Simulation summary

evGW0@r2SCAN gives AlIn2Se3 (P1) (+1.2% uniaxial deformation along [010]) a calculated smallest direct gap of 2.088 eV.

r2SCAN meta-GGA predicts that Ti5FeCo4 (P4/mmm) has a Vzz(Fe) of 0.52 ×10²¹ V/m² and an EFG asymmetry parameter η at the Fe site of 0.00.

r2SCAN+rVV10 predicts that MgSb5 (P-3m1) has a formation enthalpy of -0.1 eV per atom.

r2SCAN meta-GGA predicts that ScRhBi2 (P4/nmm) has a bismuth 6p occupation number per atom of 3.4 and a barycentre of the filled part of the Bi 6p band referenced to the Fermi energy of -3.38 eV.

r2SCAN with HSE06 band edges gives the strontium self-interstitial in delta-strontium metasilicate (remark: further charges may be stable) a (2+/1+) thermodynamic transition level above the valence band edge of 4.73 eV, a (2+/1+) thermodynamic transition level below the conduction band edge of 1.46 eV, a (1+/0) thermodynamic transition level above the valence band edge of 5.71 eV and a (1+/0) thermodynamic transition level below the conduction band edge of 0.48 eV.

r2SCAN meta-GGA predicts that PdSnP (P21/c) has a N(EF) of 0.14 per eV per atom.

r2SCAN meta-GGA predicts that Fr2CuAgTiS4 (C222) (remark: without LO-TO splitting) has a highest Γ-point phonon frequency of 419 cm^-1.

DFT (PBEsol) gives Al5Ga2P6As (R3m) (at a pressure of 4 GPa) a directionally averaged hole effective mass (harmonic mean) of 0.381 m₀.

DFT (PBEsol) predicts that SrCaAl4Po8 (P422) has a mean atomic volume of 34 A^3/atom.

r2SCAN meta-GGA predicts that Ca2NiCu3Ge4 (P-4m2) has a Vzz(Ca) of 0.76 ×10²¹ V/m², an EFG asymmetry parameter η at the Ca site of 0.35, a modulus of the calcium nuclear quadrupole coupling e²Qq/h of 0.754 MHz, a highest pure quadrupole resonance frequency of calcium of 0.159 MHz, a Vzz(Ni) of 0.21 ×10²¹ V/m² and an EFG asymmetry parameter η at the Ni site of 0.00.

r2SCAN meta-GGA predicts that PrLuO3 (Pnma) has a m*h,a of 1.5 m₀, a m*h,b of 2.2 m₀ and a m*h,∥c of 2.7 m₀.

r2SCAN meta-GGA gives AgCuGa2Se4 (I-4) a per-axis u_rms of Cu at T = 0 K of 5.6 pm, a per-axis u_rms of Cu at T = 300 K of 14.1 pm, a per-axis u_rms of Ga at T = 0 K of 4.4 pm, a per-axis u_rms of Ga at T = 300 K of 10.4 pm, a per-axis u_rms of Se at T = 0 K of 4.3 pm and a per-axis u_rms of Se at T = 300 K of 10.5 pm.